Calculated properties

At the r2SCAN+D3(BJ)-ATM level, Cd2 Ge1 O4 (space group I-42m) shows a cell volume V (Z = 2) of 223.8 Å³. At the r²SCAN level, Na2H(BH4) (space group Pc) shows a cell volume of 192.6 Å³ and a number of atoms in the cell of 16. At the BEEF-vdW level, Au1 In3 La1 (space group Fmm2) shows a volume of the unit cell of 535.2 Å³ and a number of formula units Z of 4. At the GGA-PBEsol level, half-Heusler MgNiBi shows a unit-cell volume (Z = 4) of 235.7 Å³.